r²SCAN+rVV10 predicts that LiTl₄F₅ in No. 2 has a total spin moment of 0.00 μB/formula unit.

DFT-LDA predicts that Mn₆SnGe in No. 123 (remark: not the ground state) has a total spin moment per formula unit of 11.06 μB.

r²SCAN+rVV10 predicts that Ba₂BiO in No. 140 has a net moment of 0.00 μB/formula unit.

DFT (PBE) gives Sc₂IrPd in No. 225 a total magnetic moment of 0.00 μB per formula unit.

r²SCAN+rVV10 gives ScPt₂In in No. 225 a total magnetic moment of 0.00 μB per formula unit.

r²SCAN+U gives Ba₃PuTi₂O₉ in No. 164 a total magnetic moment of 0.00 μB/formula unit.

r2SCAN meta-GGA predicts that Ba2SbVO6 in Pm (remark: another spin order may be lower) has a net magnetic moment of 0.75 μB per formula unit.

r²SCAN+rVV10 gives AgCu₂AsO₄ in No. 121 a total magnetic moment of 0.00 μB per formula unit.

HSE06 hybrid DFT predicts that CrAs2 in Pa-3 (remark: another spin order may be lower) has a total spin moment of 3.21 μB/formula unit.

DFT (PBEsol) gives Co₅PdAl₆ in No. 65 (remark: another spin order may be lower) a total spin moment of 1.29 μB/formula unit.

DFT (PBE) gives Cu2MgScSe4 in I-42m a magnetic moment of 0.00 μB/formula unit.

r2SCAN meta-GGA gives O-form P₂O₅ a magnetic moment per formula unit of 0.00 μB.

r2SCAN meta-GGA gives Pt₅AlSb in No. 123 a net moment per formula unit of 0.00 μB.

HSE06 hybrid DFT gives MgPrGa in P-62m (remark: other calculations of this phase find no net moment) a total spin moment per formula unit of 2.03 μB.

DFT (PBEsol) predicts that MgPdCu2AuBi in Cm has a total magnetic moment per formula unit of 0.00 μB.

r²SCAN+U predicts that Sr₄Fe₃ZrO₁₂ in No. 127 has a magnetic moment per formula unit of 12.0 μB.

revPBE gives SrCaRh₃O₈ in No. 160 (remark: another spin order may be lower) a magnetic moment per formula unit of 0.80 μB.

r²SCAN+rVV10 gives Cs3PdCl6 in P21/c a total magnetic moment per formula unit of 0.00 μB.

r2SCAN meta-GGA predicts that Zr4MnBi2 in I4/mcm has a total magnetic moment per formula unit of 0.00 μB.

r2SCAN meta-GGA gives ScHfTi in No. 187 a total magnetic moment of 0.57 μB per formula unit.

r²SCAN+rVV10 gives Na₂CdSiSe₄ in No. 82 a magnetic moment per formula unit of 0.00 μB.

optB86b-vdW gives ZrCuSiAs in No. 129 a total spin moment of 0.00 μB/formula unit.

r²SCAN+rVV10 gives NbS₂ in No. 63 a magnetic moment per formula unit of 0.00 μB.

r²SCAN+U predicts that K₂UMoO₆ in No. 139 has a total spin moment of 0.00 μB/formula unit.

MS0 gives ScTi₂NiO₆ in No. 146 (remark: another spin order may be lower) a M_tot per f.u. of 3.00 Bohr magnetons.

r2SCAN meta-GGA gives Heusler Co2MnGa in Fm-3m a total magnetic moment of 4.30 μB per formula unit.

r²SCAN+rVV10 gives TlBa₂TaO₆ in No. 87 a total magnetic moment per formula unit of 0.00 μB.

rVV10 gives Nb₂VS₆ in No. 162 (remark: another spin order may be lower) a net moment of 1.48 μB/formula unit.

PBE+U predicts that Gd₃Co₃Ga in No. 63 has a magnetic moment per formula unit of 20.43 μB.

r²SCAN+rVV10 predicts that NaBiO₂ in No. 15 has a net magnetic moment of 0.00 μB per formula unit.

r2SCAN meta-GGA gives Co3Ni in Fm-3m a magnetic moment of 6.39 μB per formula unit.

DFT (PBE) predicts that PrAuGe in No. 186 (remark: 4f moments left out) has a net magnetic moment of 0.00 μB/formula unit.